ZrTaNb (space group P3m1) by PBEsol => unit cell volume 56.56 Å³, number of formula units Z 1, volume per atom 18.85 Å³
Sn2InNa (space group P212121) by r2SCAN => unit cell volume (16 atoms) 479.8 Å³
spinel MgLu2Se4 by r2SCAN => unit cell volume 1503 Å³, number of atoms in the cell 56
Co3PtSi4 (space group R3) by PBE => unit cell volume (hexagonal axes) 283.5 Å³, number of atoms in the cell 24, volume per atom 11.81 Å³
V2MnTe3 (space group P-3m1) by r2SCAN => unit cell volume (Z = 1) 144.5 Å³
LaMn2Al2C (space group P4/mmm) by r2SCAN => unit cell volume 98.46 Å³, number of atoms in the cell 6
thallium monotelluride (space group I4/mcm) by r²SCAN+rVV10 => unit cell volume 1043 Å³, number of atoms in the cell 32
Sn2Se3 (space group R-3m) by rVV10 => unit cell volume (hexagonal axes) 408.0 Å³, number of atoms in the cell 15
Al2Pd4TiHf (space group P-6m2) by r2SCAN => unit cell volume (8 atoms) 130.4 Å³
manganese diphosphide (space group P6/mmm) by optB88-vdW (remark: not the ground state; doubtful: this method may have relaxed the cell to another structure than the given one) => unit cell volume (3 atoms) 44.19 Å³
RuZr2Y (space group Immm) by r2SCAN => unit cell volume (8 atoms) 177.0 Å³, volume per atom 22.13 Å³
SnAl2MgO6 (space group R32) by MACE-MPA-0 (machine-learned potential) => unit cell volume (hexagonal axes) 296.4 Å³, number of atoms in the cell 30
ThTeI2 (space group C2/m) by r²SCAN+D4 => unit cell volume 606.7 Å³, number of formula units Z 4, volume per atom 37.92 Å³
Mg4SnSe3Te2 (space group Cm) by SevenNet-0 (machine-learned potential) => unit cell volume (20 atoms) 490.4 Å³, volume per atom 24.52 Å³
ordered W0.5Mo0.5N (space group P3m1) by PBE => unit cell volume 163.3 Å³, number of atoms in the cell 16
Ga2SeS (space group Cm) by r²SCAN+D3(BJ) => unit cell volume (8 atoms) 186.0 Å³
HgMgS2 (space group P-4m2) by r²SCAN+rVV10 => unit cell volume 95.48 Å³, number of formula units Z 1, volume per atom 23.87 Å³
cupric oxide (space group P63/mmc) by LDA (remark: doubtful: it relaxed to a cell whose proportions differ from the given one's by over 8%) => unit cell volume (Z = 6) 133.9 Å³
WRu3In2 (space group P4/mmm) by PET-OMat-S (machine-learned potential) => unit cell volume 97.89 Å³, number of formula units Z 1
Fe4NbZr (space group P-3m1) by r2SCAN => unit cell volume (12 atoms) 172.2 Å³
rhodium(III) oxide (space group R-3c) by vdW-DF2 => unit cell volume (hexagonal axes, Z = 6) 349.8 Å³, volume per atom 11.66 Å³
Ni2BaGe (space group R-3m) by r2SCAN => unit cell volume (hexagonal axes, Z = 3) 245.5 Å³
ZrPbF8 (space group P-1) by r²SCAN+rVV10 => unit cell volume 240.6 Å³, number of formula units Z 2
BaPdNiGa (space group R3m) by HSE06 => unit cell volume (hexagonal axes, Z = 3) 269.7 Å³
VWNi2 (space group P21/m) by r2SCAN => unit cell volume (Z = 20) 992.0 Å³
Zn3PbSSe3 (space group P3m1) by r2SCAN => unit cell volume (8 atoms) 200.6 Å³
Co12Mn5Y2 (space group R-3m) by r2SCAN => unit cell volume (hexagonal axes) 768.4 Å³, number of atoms in the cell 57
fcc copper by PBEsol => unit cell volume 45.78 Å³, number of atoms in the cell 4
Sn4Fe2RuIrSr2 (space group C222) by HSEsol (remark: doubtful) => unit cell volume 438.5 Å³, number of formula units Z 2
GaAl3P3Sb (space group R3m) by optPBE-vdW => unit cell volume (hexagonal axes) 555.4 Å³, number of formula units Z 3
Zr4Fe7Si (space group P-3m1) by r2SCAN => unit cell volume 178.8 Å³, number of atoms in the cell 12, volume per atom 14.90 Å³
K2AgAl13Te20 (space group P1) by r²SCAN+rVV10 => unit cell volume (36 atoms) 1174 Å³